First-principles data

Formula & Symmetry & Method & Unit-cell volume [Å³] & Number of atoms in the cell & Volume per atom [Å³] \\
\hline
Fe$_{3}$PbSi$_{2}$ & P-6m2 & r²SCAN+rVV10 & 94.20 & 6 & 15.70 \\